Simulation summary

When A15 Mo3Pt [Pm-3n] is calculated with r2SCAN, the net magnetic moment μ is 0.00 μ_B/atom.

We ran r2SCAN on C36 TaZn2 [P6_3/mmc] and found that its unscreened plasma energy of the conduction electrons is 2.78 eV, its minimum unscreened plasma energy over polarizations is 2.73 eV, its lowest plasmon energy ħω_pl is 17.38 eV, its quasi-static Q_LSPR (−ε1/ε2) at 633 nm is 0.10, its αs (opaque sample) is 42 % and its luminous transmittance T_lum for a 10 nm thin film is 27 %.

We ran r2SCAN on hexagonal Zr4ZnSnC2 [P-6m2] and found that its unscreened plasma energy of the conduction electrons is 3.53 eV, its minimum unscreened plasma energy over polarizations is 1.48 eV, its lowest plasmon energy ħω_pl is 16.19 eV, its quasi-static Q_LSPR (−ε1/ε2) at 633 nm is 0.06, its αs (opaque sample) is 46 % and its luminous transmittance T_lum for a 10 nm thin film is 31 %.

We ran r2SCAN+rVV10 on K4Ce3PuS8 [R-3m] and found that its electron effective mass is 16.00 m_e.